DFT results

Formula; Space group; Functional; Absorptive part ε_2 of the interband dielectric function averaged from 800 to 2500 nm
Pd3CuAu; C2/c, No. 15; r2SCAN; 45
Hf4BiSbP2; P-6m2; r2SCAN; 35
ZrCuSi; I4/mmm; r2SCAN; 17
TiVN; P21/c, No. 14; r2SCAN; 42
NdFe2Si2; I4/mmm, No. 139; r2SCAN; 27
PdGe2; Pnnm; r2SCAN; 25
ScZr; Pnma, No. 62; r2SCAN; 34